[DFT (r2SCAN)] VP2 [I4/mcm, no. 140]: cell volume V (12 atoms) = 166.1 Å³
[DFT-PBE] Ho2Co3GaSn4 [Cmc2_1, no. 36]: cell volume V (40 atoms) = 760.8 Å³, volume per atom = 19.02 Å³
[optB88-vdW] ordered Cd0.2Hg0.8Se0.6Te0.4 [Cm, no. 8]: cell volume V (20 atoms) = 654.5 Å³, volume per atom = 32.73 Å³
[DFT (r2SCAN)] BaInPb [Pnma]: cell volume V (12 atoms) = 420.6 Å³, volume per atom = 35.05 Å³
[rMS-RPBEl] K2CdGeSe4 [I-4, no. 82]: cell volume V = 532.2 Å³, number of formula units Z = 2, volume per atom = 33.26 Å³
[r2SCAN+U+rVV10] InCrF3 [P-1, no. 2]: cell volume V (10 atoms) = 154.7 Å³, volume per atom = 15.47 Å³
[DFT (r2SCAN)] CaAuCd [Pnma, no. 62]: cell volume V = 282.2 Å³, number of atoms in the cell = 12, volume per atom = 23.52 Å³
[DFT (r2SCAN)] Mg3NiO4 [Pm-3m, no. 221]: cell volume V (8 atoms) = 73.10 Å³